Computed values

According to SevenNet-l3i5 (machine-learned potential), orthorhombic CuHg<sub>2</sub>GaS<sub>4</sub> (space group Fmm2, orthorhombic) has a total energy with respect to the I-4-ordered phase of 14.79 meV/atom.